DFT results

r2SCAN meta-GGA predicts that Ag8MgCa3 (space group #160) has a bulk resistivity times mean free path along the axis where the product is largest of 16.4 ×10⁻¹⁶ Ω m².